We ran PBEsol on ordered Ge0.5Si0.5O2 (space group Pmmm) and found that its minimum optical phonon frequency ω_min at the Γ point (imaginary modes negative) is 158.9 cm⁻¹, its average κL at room temperature is 36.05 W/(m·K) and its κl,avg (300 K, no isotope scattering) is 37.63 W/(m·K).
When NaLiHgTe2 (space group I-4m2) is calculated with HSE06 (remark: doubtful), the hole conductivity effective mass (directional harmonic mean) is 0.207 m_0.
We ran GW (G0W0@HSE06) on ordered Sn0.5Ge0.5S0.5Te0.5 (space group R3m) (biaxially strained by +0.8% in the (0001) plane) (remark: doubtful: the gap is so narrow that the bands may be crossed or inverted) and found that its calculated bandgap energy is 0.12 eV.
When CsFe2P4 (space group I4/mmm) (double counting: fixed, bands: pbesol, kelvin: 600) is calculated with PBEsol+DMFT at 600 K with a fixed double counting, paramagnetic, the gap in the paramagnetic DMFT spectral function is 0.0 eV, the DMFT mass enhancement is 1.91, the DMFT Sommerfeld coefficient Cel/T per formula unit is 24.5 mJ/(mol K²), the largest long-lived local moment along one axis in paramagnetic DMFT is 0.87 μB and the largest unscreened (instantaneous) local moment along one axis within DMFT is 1.96 μB.
When β-chromium phosphate (space group Cmcm) (600 K) is calculated with r²SCAN+U, the a-axis lattice thermal conductivity is 18 W/(m·K), the κph ∥ b is 13 W/(m·K) and the κL along c is 13 W/(m·K).
We ran HSE06 on In3Ga4P4As3 (space group R3m) and found that its calculated bandgap energy is 0.94 eV.
When CoPd3 (space group R-3m) is calculated with r2SCAN, the imaginary part of the interband dielectric function at 0.5 eV is 78, the imaginary part of the interband dielectric function at 0.75 eV is 64, the imaginary part of the interband dielectric function at 1 eV is 44, the imaginary part of the interband dielectric function at 1.25 eV is 37, the imaginary part of the interband dielectric function at 1.5 eV is 28 and the imaginary part of the interband dielectric function at 2 eV is 21.
When Cu5Al (space group Amm2) is calculated with r2SCAN, the reflectance at 450 nm is 62 %, the reflectance at 550 nm is 69 %, the reflectance at 633 nm is 77 % and the reflectance at 650 nm is 79 %.
When Ba3ZrNb2O9 (space group P-3m1) is calculated with r2SCAN (remark: may be too low, without LO-TO splitting), the frequency of the highest phonon mode is 726 cm⁻¹.
We ran r²SCAN+rVV10 on Rb2TlLaBr6 (space group P21/c) and found that its ⟨V_Bader⟩(Rb) is 29.5 Å³, its ⟨V_Bader⟩(Tl) is 32.6 Å³, its ⟨V_Bader⟩(La) is 21.6 Å³ and its ⟨V_Bader⟩(Br) is 44.4 Å³.
We ran r2SCAN on CaRh2Zn2 (space group P4/mbm) and found that its imaginary part of the interband dielectric function at 0.5 eV is 36, its imaginary part of the interband dielectric function at 0.75 eV is 36, its imaginary part of the interband dielectric function at 1 eV is 33, its imaginary part of the interband dielectric function at 1.25 eV is 32, its imaginary part of the interband dielectric function at 1.5 eV is 21 and its imaginary part of the interband dielectric function at 2 eV is 13.
We ran HSE06 on MgNiPt2O6 (space group Cmmm) and found that its calculated minimum vertical gap between the valence and conduction bands is 2.78 eV and its calculated SOC-corrected band gap is 2.69 eV.